Computed values

| crystal | space group | functional | result |
|---|---|---|---|
| Sn4OF6 | P2_12_12_1 | DFT (r2SCAN) | conventional cell volume (44 atoms) 859.9 Å³ |
| B19 WIr | Pmma | DFT (r2SCAN) | conventional cell volume 59.48 Å³; number of atoms in the cell 4 |
| Y4AgGa12 | Im-3m | DFT (r2SCAN) | conventional cell volume (Z = 2) 645.3 Å³; volume per atom 18.98 Å³ |
| zinc blende AlAs | - | optB86b-vdW | conventional cell volume 184.9 Å³; number of atoms in the cell 8; volume per atom 23.11 Å³ |
| Y2ZrNi2 | Immm | DFT (r2SCAN) | conventional cell volume 209.6 Å³; number of formula units Z 2; volume per atom 20.96 Å³ |
| delafossite PdCoO2 | - | DFT-PBEsol | conventional cell volume (hexagonal axes) 121.4 Å³; number of formula units Z 3 |
| Zr2PbSiO8 | I-4 | DFT-PBE | conventional cell volume (Z = 2) 271.8 Å³ |
| HfTaMo2 | P4/mmm | DFT (r2SCAN) | conventional cell volume 69.54 Å³; number of atoms in the cell 4 |
| CeFeRhSi2 | I-4m2 | DFT (r2SCAN) | conventional cell volume (10 atoms) 164.1 Å³; volume per atom 16.41 Å³ |
| RbCl2 | I4/mmm | DFT-PBEsol | conventional cell volume 409.1 Å³; number of atoms in the cell 12 |
| L12 ScAl3 | Pm-3m | DFT-PBE | conventional cell volume (Z = 1) 69.18 Å³; volume per atom 17.30 Å³ |
| HgAlGaTe2Se2 | P1 | DFT (r2SCAN) | conventional cell volume 207.1 Å³; number of atoms in the cell 7 |